Simulation summary

## Ti2TaW5 (space group No. 12), +4.5% biaxial strain in the (001) plane
PBEsol results
lowest optical-branch frequency at the BZ center (negative for an imaginary mode): 108.1 cm⁻¹

## ordered Ba0.25Ca0.75ZnGe (space group No. 12), -2.4% uniaxial strain along [001]
r2SCAN results
lowest optical-branch frequency at the BZ center (negative for an imaginary mode): 58.63 cm⁻¹

## FeSnF6 (space group No. 148)
r2SCAN results
remark: doubtful: the run may have ended in a false, metastable or unconverged electronic or spin state
lowest optical-branch frequency at the BZ center (negative for an imaginary mode): -609.2 cm⁻¹

## Sr2TiRuO6 (space group No. 225)
PET-OMat-S (machine-learned potential) results
lowest optical-branch frequency at the BZ center (negative for an imaginary mode): -37.48 cm⁻¹

## ordered BaGe0.5Si0.5N2 (space group No. 82)
PBEsol results
lowest optical-branch frequency at the BZ center (negative for an imaginary mode): 108.7 cm⁻¹
one-third of the trace of the high-frequency dielectric tensor: 6.282
directionally averaged long-wavelength refractive index: 2.506
refractive index difference n_e − n_o: -0.120

## ordered KGa0.5Al0.5O2 (space group No. 82)
HSE06 results
lowest optical-branch frequency at the BZ center (negative for an imaginary mode): 94.43 cm⁻¹

## ordered HfTa0.5Nb0.5S2Se2 (space group No. 12)
r²SCAN+D3(BJ) results
lowest optical-branch frequency at the BZ center (negative for an imaginary mode): 67.84 cm⁻¹

## ordered Sr0.2Ca0.8O (space group No. 12), -0.8% biaxial strain in the (001) plane
PBEsol results
lowest optical-branch frequency at the BZ center (negative for an imaginary mode): 132.2 cm⁻¹
one-third of the trace of the high-frequency dielectric tensor: 3.872
directionally averaged long-wavelength refractive index: 1.968

## Sr2ZnSi (space group No. 38)
HSEsol results
lowest optical-branch frequency at the BZ center (negative for an imaginary mode): 96.24 cm⁻¹

## CaPtPb2O6 (space group Cmmm), at 7.5 GPa
HSE06 results
lowest optical-branch frequency at the BZ center (negative for an imaginary mode): 78.29 cm⁻¹

## ordered GaP0.8Sb0.2 (space group No. 82)
PBEsol results
lowest optical-branch frequency at the BZ center (negative for an imaginary mode): 89.88 cm⁻¹
one-third of the trace of the high-frequency dielectric tensor: 12.11
isotropic average of the lattice thermal conductivity tensor at 300 K: 31.12 W/mK
lattice contribution to the thermal conductivity normal to the c axis at 300 K: 31.41 W/mK
c-axis component of the lattice thermal conductivity tensor at 300 K: 30.55 W/mK
average lattice thermal conductivity of the isotopically pure crystal at 300 K: 32.70 W/mK

## Ba2SrHf3O9 (space group P-3m1)
MACE-MPA-0 (machine-learned potential) results
lowest optical-branch frequency at the BZ center (negative for an imaginary mode): -68.51 cm⁻¹

## Hg3Mg3Se5Te (space group P3m1)
PBEsol results
lowest optical-branch frequency at the BZ center (negative for an imaginary mode): 16.07 cm⁻¹

## Hf3InN (space group No. 221), on the lattice of Ti3InN
HISS results
lowest optical-branch frequency at the BZ center (negative for an imaginary mode): -83.00 cm⁻¹

## TiS2, sheet, +3% biaxial strain in its plane
PBEsol results
lowest optical-branch frequency at the BZ center (negative for an imaginary mode): 120.0 cm⁻¹

## B5N2P2As (space group No. 44)
PBEsol results
lowest optical-branch frequency at the BZ center (negative for an imaginary mode): 157.5 cm⁻¹